compound & symmetry & theory & result \\
\hline
WMoS$_{2}$Se$_{2}$ & P$\bar{3}$m1, No. 164 & r²SCAN+D3(BJ) & unit cell volume (12 atoms) 230.1 Å³; volume per atom 19.18 Å³ \\
Sc$_{2}$Ni$_{3}$Al$_{4}$Si$_{6}$ & I4/mmm, No. 139 & PBE & unit cell volume (30 atoms) 457.2 Å³ \\
antifluorite magnesium silicide & - & CHGNet 0.3.0 (machine-learned potential) & unit cell volume 257.5 Å³; number of atoms in the cell 12; volume per atom 21.46 Å³ \\
gadolinium scandate & Pnma, No. 62 & r²SCAN+rVV10 & unit cell volume (Z = 4) 248.2 Å³; volume per atom 12.41 Å³ \\
rock-salt SnTe & Fm-3m & r2SCAN & unit cell volume (Z = 4) 258.4 Å³; volume per atom 32.30 Å³ \\
Sr$_{2}$AgAl & P2$_{1}$/m, No. 11 & BEEF-vdW & unit cell volume (Z = 2) 269.2 Å³ \\
La$_{4}$N$_{2}$S$_{3}$ & C2/c, No. 15 & PET-MAD-S 1.6 (machine-learned potential) & unit cell volume 851.4 Å³; number of atoms in the cell 36 \\
PtAl$_{4}$ & I4/m, No. 87 & EAM (force field) & unit cell volume (Z = 2) 154.8 Å³ \\
TiTaCu & P4/nmm & EAM (force field) & unit cell volume (Z = 2) 96.95 Å³ \\
HfVCrAl & F-43m & r²SCAN+rVV10 & unit cell volume 260.3 Å³; number of formula units Z 4 \\
Mn3NbO8 & P2 & r²SCAN+U & unit cell volume 120.6 Å³; number of formula units Z 1; volume per atom 10.05 Å³ \\
tetragonal WSi2 & I4/mmm & optB88-vdW & unit cell volume (6 atoms) 82.92 Å³ \\
SrCaMg$_{4}$Cu$_{4}$ & P$\bar{1}$, No. 2 & PET-OMat-S (machine-learned potential) & unit cell volume 222.8 Å³; number of formula units Z 1 \\
Ag$_{3}$PuCl$_{6}$ & R$\bar{3}$, No. 148 & r²SCAN+rVV10 & unit cell volume (hexagonal axes) 761.4 Å³; number of atoms in the cell 30 \\
lithium tetraselenophosphate & Pmn2$_{1}$, No. 31 & r2SCAN & unit cell volume (16 atoms) 371.0 Å³ \\
Na$_{2}$MgF$_{4}$ & P2$_{1}$/c, No. 14 & r2SCAN & unit cell volume (14 atoms) 171.5 Å³ \\
YGa$_{3}$ & Pm$\bar{3}$m, No. 221 & PBEsol & unit cell volume (Z = 1) 74.53 Å³ \\
ordered Si$_{0.5}$Sn$_{0.5}$ & I$\bar{4}$m2, No. 119 & GFN1-xTB (tight binding) & unit cell volume (4 atoms) 75.65 Å³ \\
In$_{4}$SnPb$_{3}$ & C222, No. 21 & PBEsol & unit cell volume (Z = 2) 441.1 Å³ \\
InGa2N3 & Cm & PBE & unit cell volume 313.6 Å³; number of atoms in the cell 24; volume per atom 13.07 Å³ \\
Mn$_{6}$BGe$_{2}$ & P$\bar{6}$2m, No. 189 & MACE-MPA-0 (machine-learned potential) & unit cell volume (9 atoms) 105.5 Å³ \\
CaO6 & Fddd & r2SCAN & unit cell volume (Z = 8) 856.2 Å³; volume per atom 15.29 Å³ \\
Sr$_{2}$ZnTaO$_{5}$F & Pc, No. 7 & r²SCAN+rVV10 & unit cell volume 257.8 Å³; number of formula units Z 2 \\
GaAl$_{4}$P$_{3}$As$_{2}$ & Imm2, No. 44 & CHGNet 0.3.0 (machine-learned potential) & unit cell volume (20 atoms) 435.9 Å³ \\